Calculated properties

CaYZn4 (space group Immm) / r2SCAN meta-GGA / unit cell volume 246.6 Å³ / number of atoms in the cell 12 / volume per atom 20.55 Å³
AuYSrSe₃ (space group Cmcm) / r2SCAN meta-GGA / cell volume V (Z = 4) 612.5 Å³
ZnMgAsCl (space group P3m1) / DFT-LDA (remark: doubtful: the cell's symmetry or starting geometry may have kept it from a lower structure) / unit cell volume (4 atoms) 96.87 Å³
CoPt2NiAl4 (space group I4mm) / PET-OMat-S (machine-learned potential) / unit-cell volume 214.7 Å³ / number of formula units Z 2
AgGe (space group P6/mmm) / SCAN / unit cell volume 120.6 Å³ / number of formula units Z 3 / volume per atom 20.11 Å³
Nowotny chimney-ladder Mn₁₅Si₂₆ / r2SCANh / unit cell volume (Z = 4) 1965 Å³
PbCaTe₂ (space group R3̄m) / GGA-PBEsol / volume of the unit cell (hexagonal axes) 391.6 Å³ / number of atoms in the cell 12
Sn₂MgSrO₆ (space group R3) / r2SCAN meta-GGA / cell volume V (hexagonal axes) 381.3 Å³ / number of formula units Z 3
W₄Ta (space group I4/m) / MACE-MPA-0 (machine-learned potential) / volume of the unit cell (10 atoms) 164.2 Å³
SnGe₇ (space group P4̄3m) / MACE-MPA-0 (machine-learned potential) / cell volume V 197.5 Å³ / number of atoms in the cell 8 / volume per atom 24.68 Å³
Y₂SrSi₂ (space group P4mm) / GGA-PBE / unit-cell volume (5 atoms) 184.3 Å³
Zn₂Pt₄Sc₃ (space group C2/m) / HSE06 hybrid DFT / unit cell volume 306.0 Å³ / number of formula units Z 2 / volume per atom 17.00 Å³
HgSe (space group Pmn21) / HSE06 hybrid DFT / cell volume V 333.4 Å³ / number of formula units Z 6 / volume per atom 27.78 Å³
SnGaAu₂Sr (space group I4̄m2) / r2SCAN+SOC / volume of the conventional unit cell (Z = 2) 233.0 Å³
Sn₂InCu₄Sb (space group I4/mmm) / GGA-PBEsol / volume of the unit cell (16 atoms) 305.2 Å³
BaMg2LaNi (space group P4/mmm) / r2SCAN meta-GGA / cell volume V 147.0 Å³ / number of formula units Z 1
PtPdSr₂ (space group Fm3̄m) / r2SCAN meta-GGA / conventional cell volume 396.8 Å³ / number of atoms in the cell 16
SrAgSi3 (space group I4mm) / GGA-PBEsol / volume of the conventional unit cell 191.9 Å³ / number of formula units Z 2
Pt₂Co₅Mn (space group I4/mmm) / r2SCAN meta-GGA / unit cell volume 201.6 Å³ / number of atoms in the cell 16 / volume per atom 12.60 Å³
Mg₆GeO₈ (space group Fm3̄m) / PET-OMat-S (machine-learned potential) / unit-cell volume (Z = 4) 612.8 Å³ / volume per atom 10.21 Å³
AlGaP₂ (space group P3m1) / GGA-PBEsol / unit cell volume 81.19 Å³ / number of atoms in the cell 4
CrSeCl (space group Pmmn) / r2SCAN+rVV10 / unit cell volume 128.3 Å³ / number of atoms in the cell 6
BiCuOS (space group P4/nmm) / HSE06 hybrid DFT / unit-cell volume (Z = 2) 128.1 Å³ / volume per atom 16.01 Å³
Hf₂Se₃S (space group Cm) / PBE+D3(BJ) / cell volume 283.0 Å³ / number of formula units Z 2
CuPdAsO (space group P4/nmm) / r2SCAN meta-GGA / unit-cell volume (8 atoms) 131.8 Å³
NbRuBa₂O₆ (space group Fm3̄m) / r2SCAN meta-GGA / unit-cell volume 532.0 Å³ / number of formula units Z 4
SnAcI (space group P3̄m1) / r2SCAN+rVV10 / conventional cell volume 238.5 Å³ / number of atoms in the cell 6 / volume per atom 39.75 Å³
Ga₂InBSb₃P (space group Cm) / HSE06 hybrid DFT / unit cell volume 403.2 Å³ / number of atoms in the cell 16
cesium tin(IV) iodide (space group Fm3̄m) / PBE+D3 / cell volume (Z = 4) 1576 Å³
GaTiZr₂ (space group P4/mmm) / r2SCAN+D3(BJ)-ATM / unit cell volume 75.34 Å³ / number of atoms in the cell 4
WTaN₂ (space group P4/mmm) / GGA-PBEsol / cell volume (Z = 1) 41.00 Å³
Ge₂SbGaTe₅ (space group P3m1) / rVV10 / unit cell volume (9 atoms) 269.7 Å³